Simulation summary

MnGaMoO6 (P42nm)
functional: r2SCAN + spin-orbit coupling
local orbital moment on Mn for spin quantisation along the c axis: -0.016 μ_B
local orbital moment on Mo for spin quantisation along the c axis: -0.039 μ_B
orbital moment of Mn for a-axis magnetisation: -0.018 μ_B
orbital moment of Mo for a-axis magnetisation: -0.030 μ_B

CrGeON (P4/mmm)
functional: r2SCAN + spin-orbit coupling
orbital moment of Cr for a-axis magnetisation: -0.025 μ_B

Co2Pt (Immm)
functional: r2SCAN + spin-orbit coupling
local orbital moment on Co for spin quantisation along the c axis: 0.078 μ_B
orbital magnetic moment of cobalt with spins along the b axis: 0.072 μ_B

MoCrNiIr (Pmmm)
functional: r2SCAN + spin-orbit coupling
orbital magnetic moment of chromium with spins along the b axis: 0.022 μ_B
orbital magnetic moment of nickel with spins along the b axis: 0.014 μ_B

Y2MnRuSi2 (P-4m2)
functional: r2SCAN + spin-orbit coupling
orbital moment of Ru for a-axis magnetisation: -0.003 μ_B

ScCo2Zn4 (I4/mmm)
functional: r2SCAN + spin-orbit coupling
Co orbital moment for magnetization along [110]: 0.081 μ_B

Hf2Fe2Ge2C (C2/m)
functional: r2SCAN + spin-orbit coupling
orbital magnetic moment of hafnium with spins along the b axis: -0.003 μ_B
orbital magnetic moment of iron with spins along the b axis: 0.081 μ_B
orbital magnetic moment of germanium with spins along the b axis: 0.003 μ_B

Sr2CoTiO6 (Fm-3m)
functional: r2SCAN + spin-orbit coupling
Co orbital moment for magnetization along [0 1 −1]: 0.067 μ_B
O orbital moment for magnetization along [0 1 −1]: 0.002 μ_B
Co orbital moment for magnetization along [011]: 0.014 μ_B
O orbital moment for magnetization along [011]: 0.001 μ_B

Co2PdRhSe6 (R3)
functional: r2SCAN + spin-orbit coupling
local orbital moment on Pd for spin quantisation along the c axis: 0.003 μ_B
orbital moment of Pd for a-axis magnetisation: 0.003 μ_B

NiPdAu (Cmcm)
functional: r2SCAN + spin-orbit coupling
local orbital moment on Ni for spin quantisation along the c axis: 0.057 μ_B
orbital moment of Ni for a-axis magnetisation: 0.056 μ_B

V6AlAs (Pm-3)
functional: r2SCAN + spin-orbit coupling
orbital moment of V for a-axis magnetisation: -0.004 μ_B

Co2ZnSn (Fm-3m)
functional: r2SCAN + spin-orbit coupling
local orbital moment on Co for spin quantisation along the c axis: 0.038 μ_B
orbital moment of Co for a-axis magnetisation: 0.047 μ_B

HfFeIr (Imma)
functional: r2SCAN + spin-orbit coupling
local orbital moment on Fe for spin quantisation along the c axis: 0.098 μ_B
orbital moment of Fe for a-axis magnetisation: 0.127 μ_B

FeNi2Cu (Pmmm)
functional: r2SCAN + spin-orbit coupling
local orbital moment on Ni for spin quantisation along the c axis: 0.039 μ_B
orbital moment of Ni for a-axis magnetisation: 0.037 μ_B

YTa2Fe3 (P4/mmm)
functional: r2SCAN + spin-orbit coupling
local orbital moment on Ta for spin quantisation along the c axis: -0.004 μ_B
orbital moment of Ta for a-axis magnetisation: -0.005 μ_B

NiTi3S6 (R-3)
functional: r2SCAN + spin-orbit coupling
local orbital moment on Ni for spin quantisation along the c axis: 0.062 μ_B
orbital moment of Ni for a-axis magnetisation: 0.057 μ_B

Zr6CrTe2 (P-62m)
functional: r2SCAN + spin-orbit coupling
local orbital moment on Cr for spin quantisation along the c axis: -0.034 μ_B
Cr orbital moment for magnetization along [120]: -0.034 μ_B

D019 TiCo3 (P63/mmc)
functional: r2SCAN + spin-orbit coupling
local orbital moment on Co for spin quantisation along the c axis: 0.056 μ_B
orbital moment of Co for a-axis magnetisation: 0.083 μ_B

Cs2Cu2CrS4 (P42/mcm)
functional: r2SCAN + spin-orbit coupling
local orbital moment on Cu for spin quantisation along the c axis: 0.005 μ_B
local orbital moment on Cr for spin quantisation along the c axis: -0.034 μ_B
orbital moment of Cu for a-axis magnetisation: 0.003 μ_B
orbital moment of Cr for a-axis magnetisation: -0.024 μ_B

TiCoIn5 (P4/mmm)
functional: r2SCAN + spin-orbit coupling
local orbital moment on Co for spin quantisation along the c axis: 0.063 μ_B
orbital moment of Ti for a-axis magnetisation: -0.027 μ_B

Ta4Nb3Co6 (R-3m)
functional: r2SCAN + spin-orbit coupling
orbital magnetic moment of cobalt with spins along the b axis: 0.073 μ_B
orbital moment μL of Co for spins parallel to [1 0.50 −0.21]: 0.063 μ_B

L12 FeNi3
functional: r2SCAN + spin-orbit coupling
orbital moment of Fe for a-axis magnetisation: 0.045 μ_B
orbital moment of Ni for a-axis magnetisation: 0.041 μ_B

MnRh2Ir8 (C2/m)
functional: r2SCAN + spin-orbit coupling
orbital magnetic moment of manganese with spins along the b axis: 0.092 μ_B

RhPtCu2 (R-3m)
functional: r2SCAN + spin-orbit coupling
local orbital moment on Pt for spin quantisation along the c axis: 0.007 μ_B
orbital moment of Pt for a-axis magnetisation: 0.010 μ_B

L12 Fe3Ga (Pm-3m)
functional: r2SCAN + spin-orbit coupling
orbital moment of Fe for a-axis magnetisation: 0.045 μ_B

MnNiSi2 (Cm)
functional: r2SCAN + spin-orbit coupling
orbital magnetic moment of manganese with spins along the b axis: 0.013 μ_B
orbital magnetic moment of nickel with spins along the b axis: 0.003 μ_B
orbital moment μL of Mn for spins parallel to [0.54 0 1]: 0.005 μ_B
orbital moment μL of Ni for spins parallel to [0.54 0 1]: 0.003 μ_B

VW2Se4S2 (P3m1)
functional: r2SCAN + spin-orbit coupling
orbital moment of V for a-axis magnetisation: -0.007 μ_B

VSb2F8 (C2/c)
functional: r2SCAN + spin-orbit coupling
orbital magnetic moment of vanadium with spins along the b axis: -0.029 μ_B

Ni2CuAu (I-4m2)
functional: r2SCAN + spin-orbit coupling
local orbital moment on Au for spin quantisation along the c axis: 0.025 μ_B
orbital moment of Au for a-axis magnetisation: 0.021 μ_B

Ni4Rh4Zn (I4/mmm)
functional: r2SCAN + spin-orbit coupling
local orbital moment on Ni for spin quantisation along the c axis: 0.050 μ_B
orbital moment of Ni for a-axis magnetisation: 0.053 μ_B

K2NaMnF6 (I4/mmm)
functional: r2SCAN + spin-orbit coupling
local orbital moment on Mn for spin quantisation along the c axis: -0.027 μ_B

Mn2MoAl (Fm-3m)
functional: r2SCAN + spin-orbit coupling
orbital moment of Mn for a-axis magnetisation: 0.007 μ_B
orbital moment of Mo for a-axis magnetisation: -0.011 μ_B